First-principles data

We ran r²SCAN on ThFe4Al8 [I4/mmm] and found that its net moment is 0.00 μB/formula unit.

We ran r²SCAN on LaBiO2Se [Amm2] and found that its net moment is 0.00 μB/formula unit.

We ran r²SCAN on NaAlTe2 [I4/mcm] and found that its net moment is 0.00 μB/formula unit.

We ran r²SCAN on Mn2CoGa [R-3m] and found that its net moment is 0.00 μB/formula unit.

We ran HSE06+D3 on Cu2MgGeTe3S [Cm] and found that its net moment is 0.00 μB/formula unit.

When FeInCr2O8 [C2/m] is calculated with r²SCAN+U, the net moment is 3.0 μB/formula unit.

We ran r²SCAN+rVV10 on PtIn2I8 [C2/m] and found that its net moment is 0.00 μB/formula unit.

We ran r²SCAN+U on Zn4MnFe3O8 [P1] (remark: the magnetic order is undecided) and found that its net moment is 0.00 μB/formula unit.

We ran r²SCAN+D4 on Zr3TaSe8 [R-3m] and found that its net moment is 0.00 μB/formula unit.

We ran r²SCAN+rVV10 on Cs3InCl6 [P21/c] and found that its net moment is 0.00 μB/formula unit.

When La7NdRh2Ag6 [Fmm2] is calculated with HSE06 (remark: another spin order may be lower), the net moment is 1.11 μB/formula unit.

We ran r²SCAN on NaWSi2 [P21/c] and found that its net moment is 0.00 μB/formula unit.

When CeAg3Sb2 [P-3m1] is calculated with B3LYP (remark: another spin order may be lower), the net moment is 1.00 μB/formula unit.

When Sc4SiTe3 [Pm-3m] is calculated with r²SCAN+rVV10, the net moment is 0.00 μB/formula unit.

When Fe2Co5PtNi4 [P-1] is calculated with r²SCAN (remark: another spin order may be lower), the net moment is 18.36 μB/formula unit.

When Mn4Pd3Ni [P4/mmm] is calculated with PBEsol (remark: another spin order may be lower), the net moment is 17.44 μB/formula unit.

We ran r²SCAN+U on LiUGeO5 [C2/c] and found that its net moment is 0.00 μB/formula unit.

When Ti3HgC2 [P63/mmc] is calculated with r²SCAN, the net moment is 0.00 μB/formula unit.

When Ra2FeRuO6 [R3m] is calculated with r²SCAN+U, the net moment is 0.00 μB/formula unit.

When Gd2MoO2 [I4/mmm] is calculated with PBEsol (remark: another spin order may be lower), the net moment is 17.83 μB/formula unit.

We ran RPBE on PdCo3 [Cmmm] (remark: another spin order may be lower) and found that its net moment is 5.73 μB/formula unit.

When Fe2Co3Ni3 [P-1] is calculated with HISS (remark: another spin order may be lower), the net moment is 14.20 μB/formula unit.

We ran PBE on cadmium hafnate (CdHfO3) [R-3] and found that its net moment is 0.00 μB/formula unit.

When Cs2RbOsO6 [Fmm2] is calculated with r²SCAN, the net moment is 1.0 μB/formula unit.

When Na3Se4 [Pm] is calculated with r²SCAN+rVV10, the net moment is 0.00 μB/formula unit.

We ran r²SCAN on SrSn3F12 [P-1] and found that its net moment is 0.00 μB/formula unit.

We ran PBEsol on Zr3VSb2As2 [P-6m2] (remark: another spin order may be lower) and found that its net moment is 0.88 μB/formula unit.

When Sr2AlRhO6 [P63/mmc] is calculated with r²SCAN, the net moment is 2.0 μB/formula unit.

We ran PBEsol on Fe2V2O7 [C2/c] (remark: other calculations of this phase find no net moment) and found that its net moment is 8.00 μB/formula unit.

When KNa2PO4 [I-42m] is calculated with r²SCAN, the net moment is 0.00 μB/formula unit.

When Sr2HgOsO6 [Fm-3m] is calculated with PBE (remark: another spin order may be lower), the net moment is 2.0 μB/formula unit.

When CsCo2As2 [I4/mmm] is calculated with r²SCAN, the net moment is 0.00 μB/formula unit.